Calculations on InGaS<sub>2</sub> (P2<sub>1</sub>/m) with r2SCAN+SOC yield a unit cell volume (8 atoms) of 225.9 Å³.
Calculations on Ag<sub>2</sub>HgGeS<sub>4</sub> (Pc) with r²SCAN yield a unit cell volume of 370.9 Å³ and a number of formula units Z of 2.
With GGA-PBEsol, we obtain for MgTiN<sub>2</sub> (Pnma) a cell volume V (Z = 4) of 181.6 Å³.
Calculations on SrCaMg<sub>4</sub>Zn<sub>2</sub>Sn<sub>2</sub> (Amm2) with HSE12 yield a cell volume of 510.1 Å³, a number of formula units Z of 2 and a volume per atom of 25.51 Å³.
With r²SCAN, we obtain for CaIr<sub>2</sub>SiGe (I4mm) a volume of the conventional unit cell of 172.6 Å³, a number of atoms in the cell of 10 and a volume per atom of 17.26 Å³.
Calculations on beta-GaSe (P63/mmc) with PET-OMat-S+D3(BJ) (machine-learned potential) yield a unit cell volume (8 atoms) of 194.8 Å³ and a volume per atom of 24.35 Å³.
With r2SCAN+rVV10, we obtain for K<sub>2</sub>PdTe<sub>2</sub> (Immm) a volume of the unit cell of 319.7 Å³ and a number of formula units Z of 2.
Calculations on YbPt<sub>3</sub>B<sub>2</sub> (P6/mmm) with GGA-PBEsol (remark: doubtful: two programs disagree under PBEsol) yield a unit cell volume of 83.26 Å³ and a number of atoms in the cell of 6.
With r²SCAN, we obtain for Sc<sub>3</sub>GeS<sub>2</sub> (P6<sub>3</sub>22) a unit cell volume (Z = 4) of 459.4 Å³.
Calculations on Sr2HfPbO6 (I4/m) with SevenNet-l3i5 (machine-learned potential) yield a unit cell volume (Z = 2) of 291.4 Å³.
With r²SCAN, we obtain for Ba6ThO8 (Fm-3m) a unit cell volume (60 atoms) of 1327 Å³ and a volume per atom of 22.12 Å³.
With PET-MAD-S 1.6 (machine-learned potential), we obtain for BaPdInGa (R3m) a conventional cell volume (hexagonal axes, Z = 3) of 322.4 Å³.
Calculations on CoNiPd<sub>2</sub>Ge<sub>2</sub>Si<sub>2</sub> (Pm) with GGA-PBEsol yield a volume of the unit cell (Z = 1) of 112.5 Å³.
Calculations on Al4SiO8 (C2/m) with r²SCAN yield a unit cell volume (26 atoms) of 246.9 Å³.
Calculations on AgCu4Nd (F-43m) with r²SCAN yield a unit cell volume (Z = 4) of 370.8 Å³.
With GGA-PBEsol, we obtain for Sc<sub>3</sub>InN<sub>4</sub> (P4/mmm) a conventional cell volume (8 atoms) of 92.08 Å³ and a volume per atom of 11.51 Å³.
With r2SCAN+rVV10, we obtain for Cs<sub>2</sub>CdGeSe<sub>4</sub> (C2/c) a unit-cell volume (Z = 8) of 2159 Å³.
With PET-OMat-S+D3(BJ) (machine-learned potential), we obtain for Li<sub>3</sub>As (P6<sub>3</sub>/mmc) a cell volume (8 atoms) of 118.1 Å³.
Calculations on GeScSbSe<sub>2</sub>Te<sub>2</sub> (I-4m2) with GGA-PBE yield a volume of the conventional unit cell (14 atoms) of 399.3 Å³.
Calculations on Ni<sub>5</sub>AgIn<sub>9</sub> (P31m) with GGA-PBEsol yield a unit cell volume of 269.8 Å³, a number of atoms in the cell of 15 and a volume per atom of 17.99 Å³.
With r2SCAN+U, we obtain for Na<sub>2</sub>WF<sub>6</sub> (P4<sub>2</sub>/mnm) a unit-cell volume of 254.3 Å³ and a number of formula units Z of 2.
Calculations on CoNiGeSi (P2<sub>1</sub>) with TPSS yield a conventional cell volume of 91.78 Å³, a number of atoms in the cell of 8 and a volume per atom of 11.47 Å³.
With PET-OMAD-S (machine-learned potential), we obtain for D022 NbAl<sub>3</sub> (I4/mmm) a unit cell volume of 125.2 Å³ and a number of atoms in the cell of 8.
With GGA-PBEsol, we obtain for InAl<sub>4</sub>P<sub>4</sub>As (Imm2) a conventional cell volume of 436.4 Å³, a number of formula units Z of 2 and a volume per atom of 21.82 Å³.
Calculations on LaCu2Ga (P63/mmc) with mBEEF yield a conventional cell volume (8 atoms) of 154.2 Å³.
With GGA-PBEsol, we obtain for rock-salt TaC a unit cell volume of 87.74 Å³ and a number of formula units Z of 4.
With GGA-PBE, we obtain for LiLaGe2 (Pnma) a cell volume (Z = 4) of 348.5 Å³ and a volume per atom of 21.78 Å³.
Calculations on SrMoSe<sub>4</sub> (I4<sub>1</sub>/a) with r²SCAN yield a unit cell volume (Z = 4) of 720.5 Å³.
With MACE-MPA-0 (machine-learned potential), we obtain for Ru5Ni (P-6m2) a unit cell volume (6 atoms) of 80.85 Å³.
With GGA-PBE, we obtain for Hf<sub>2</sub>ZrTi<sub>3</sub>H<sub>6</sub> (Pm) a volume of the unit cell of 136.9 Å³ and a number of formula units Z of 1.
Calculations on B1 ErAs with r²SCAN yield a cell volume V (Z = 4) of 189.8 Å³.
With MACE-MPA-0 (machine-learned potential), we obtain for CdHgSn<sub>2</sub>S<sub>4</sub> (I-42m) a volume of the conventional unit cell of 482.1 Å³ and a number of formula units Z of 2.